{"compound": "Bi6SeO12", "space_group": "R-3", "method": "r2SCAN", "hole mass (in the ab plane) [m_e]": 1.6, "hole mass (along c) [m_e]": 1.2}
{"compound": "RbTl2MnCl5 (rubidium thallium manganese chloride)", "space_group": "I4/mcm", "method": "r²SCAN+U+rVV10", "hole mass (in the ab plane) [m_e]": 0.67}
{"compound": "Cs2Na2USe4 (cesium sodium uranium selenide)", "space_group": "C2/m", "method": "r²SCAN+rVV10", "hole mass (along b) [m_e]": 23}
{"compound": "C7H14N4OS", "space_group": "P-1", "method": "r²SCAN+rVV10", "hole mass (at 30° from [11−1]) [m_e]": 20}
{"compound": "K2Al2Sb3", "space_group": "P21/c", "method": "r²SCAN+rVV10", "hole mass (along b) [m_e]": 0.22, "hole mass (along a) [m_e]": 0.90}
{"compound": "Rb2NaAsO4", "space_group": "P21/m", "method": "r2SCAN", "hole mass (along b) [m_e]": 2.1, "hole mass (at 4° from [101]) [m_e]": 10}
{"compound": "KNaGa2I4 (potassium sodium gallium iodide)", "space_group": "P2/m", "method": "r²SCAN+rVV10", "hole mass (at 9° from the normal to the bc plane) [m_e]": 1.1, "hole mass (along b) [m_e]": 2.9, "hole mass (at 9° from c) [m_e]": 3.2}
{"compound": "Mn2FeI6 (manganese iron iodide)", "space_group": "C2/m", "method": "r²SCAN+U+rVV10", "hole mass (along b) [m_e]": 0.98, "hole mass (at 7° from [10−1]) [m_e]": 2.4, "hole mass (at 9° from [101]) [m_e]": 5.6}
{"compound": "AcBeBrF4", "space_group": "C2/m", "method": "r2SCAN", "hole mass (along c) [m_e]": 0.46}
{"compound": "SrSb2F10", "space_group": "Cc", "method": "r²SCAN+rVV10", "hole mass (along b) [m_e]": 3.0}
{"compound": "Sr2CeCu2S5 (strontium cerium copper sulfide)", "space_group": "C2/m", "method": "r2SCAN", "hole mass (along b) [m_e]": 0.80, "hole mass (at 3° from a) [m_e]": 1.8, "hole mass (at 3° from the normal to the ab plane) [m_e]": 16}
{"compound": "Ba2InAlTe5 (barium indium aluminum telluride)", "space_group": "Cmc21", "method": "r²SCAN+rVV10", "hole mass (along c) [m_e]": 0.93, "hole mass (along a) [m_e]": 0.96, "hole mass (along b) [m_e]": 2.1}
{"compound": "Cu3SbSe3", "space_group": "Pnma", "method": "r2SCAN", "hole mass (along b) [m_e]": 0.32, "hole mass (along c) [m_e]": 1.1, "hole mass (along a) [m_e]": 1.4}
{"compound": "Pb2Ti4O9F2", "space_group": "C2/m", "method": "r2SCAN", "hole mass (along b) [m_e]": 1.4, "hole mass (at 2° from c) [m_e]": 2.1}
{"compound": "La2CoPdO6 (lanthanum cobalt palladium oxide)", "space_group": "P21/c", "method": "r²SCAN+U", "hole mass (at 7° from the normal to the ab plane) [m_e]": 0.84, "hole mass (along b) [m_e]": 2.2, "hole mass (at 7° from a) [m_e]": 2.6}
{"compound": "Rb2MgPu2Se6 (rubidium magnesium plutonium selenide)", "space_group": "C2/m", "method": "r²SCAN+rVV10", "hole mass (at 3° from a) [m_e]": 1.4, "hole mass (along b) [m_e]": 4.2, "hole mass (at 3° from the normal to the ab plane) [m_e]": 18}